Computed values

gallium antimonide (GaSb) by GGA-PBE → unit cell volume 240.3 Å³, number of atoms in the cell 8
lanthanum oxytelluride (La₂O₂Te) in I4/mmm by HSE06+D3 → unit cell volume 212.4 Å³, number of atoms in the cell 10, volume per atom 21.24 Å³
CGeSi₁₄ in P4̄2m by GGA-PBEsol → unit cell volume 300.2 Å³, number of atoms in the cell 16
magnesium chloride (MgCl₂) in Fm3̄m by r2SCAN+D3(BJ) → unit cell volume 249.2 Å³, number of formula units Z 4
lithium tantalate (LiTaO₃) in Fd3̄m by GGA-PBEsol → unit cell volume (80 atoms) 1097 Å³
CuMg2Nb2O8 in C2/c by r²SCAN → cell volume 572.0 Å³, number of formula units Z 4
B₂AsSb in P4̄m2 by SCAN → volume of the unit cell 62.90 Å³, number of atoms in the cell 4
LaY2Zr6N9 in I4/mmm by r²SCAN → unit-cell volume 479.2 Å³, number of formula units Z 2
Fe in Fm-3m by GGA-PBEsol (remark: doubtful) → cell volume 39.41 Å³, number of atoms in the cell 4
Zn12SbAs7O24 in P1 by SevenNet-0+D3(BJ) (machine-learned potential) → volume of the unit cell (Z = 1) 669.3 Å³
gallium phosphide (GaP) by r2SCANh → unit cell volume 161.5 Å³, number of atoms in the cell 8
La6AlSb in P4/mmm by GGA-PBEsol → volume of the conventional unit cell (Z = 1) 234.8 Å³, volume per atom 29.36 Å³